DFT (r2SCAN) gives Co7Fe2Y3 (No. 166) a ΔEf of -0.12 eV atom⁻¹.

r2SCAN shifted to the HSE06 gap gives V2ScYO8 (No. 119) a photon energy at which the direct absorption coefficient reaches 1 μm⁻¹ of 4.70 eV, a calculated E_onset − Eg of 0.40 eV, a photon energy at which the direct absorption coefficient reaches 10 μm⁻¹ of 5.12 eV, an α at 589 nm (direct transitions only) of 0.00 per μm and a η_max of an ideal 0.5 μm thick solar cell (direct transitions only) of 0.0 %.